First-principles data

Fe5Ga3Sn2 in #63 by r²SCAN → energy above the hull (EAH) 130 meV per atom, atomisation energy per atom 3.80 eV per atom, DOS at EF 0.49 per eV per atom, band-structure Sommerfeld coefficient γ_band 11.5 mJ/(mol K²), ρ 7.87 g cm⁻³, spin-orbit-corrected formation energy per atom 0.034 eV per atom
Ho2Fe6BC3 in #187 by PBEsol+DMFT → Sommerfeld constant 39.43 mJ/(mol K²)
Ti3Fe4Ge4 in #71 by r²SCAN → energy above the hull (EAH) 101 meV per atom, atomisation energy per atom 4.71 eV per atom, DOS at EF 0.53 per eV per atom, band-structure Sommerfeld coefficient γ_band 13.8 mJ/(mol K²), ρ 6.90 g cm⁻³
BaCu2P4 in #70 by r²SCAN → energy above the hull (EAH) 0.0 meV per atom, atomisation energy per atom 3.92 eV per atom, DOS at EF 0.11 per eV per atom, band-structure Sommerfeld coefficient γ_band 1.75 mJ/(mol K²), ρ 4.91 g cm⁻³
CoMnWO6 in #163 by r²SCAN+U → phonon entropy at 50 K 9.0 J/(mol K), phonon entropy at 100 K 34.2 J/(mol K), phonon entropy at 200 K 96.3 J/(mol K), phonon entropy at 298 K 153.9 J/(mol K), phonon entropy at 600 K 284.4 J/(mol K), phonon entropy at 1000 K 393.3 J/(mol K)
4H-silicon carbide (SiC) in #186, at 5 GPa by PET-OMAD-S (machine-learned potential) → entropy at 298.15 K 17.002 J/(mol K) [measured: SiC (phase not stated) at ambient pressure: standard entropy 17 J/(mol K) (298 K)]
Zr3NiO in #63 by PBEsol+DMFT → Sommerfeld constant 8.495 mJ/(mol K²)
BaYFeO4 in #62 by r²SCAN+U → phonon entropy at 50 K 10.5 J/(mol K), phonon entropy at 100 K 39.9 J/(mol K), phonon entropy at 200 K 105.0 J/(mol K), phonon entropy at 298 K 158.2 J/(mol K), phonon entropy at 600 K 267.4 J/(mol K), phonon entropy at 1000 K 354.2 J/(mol K)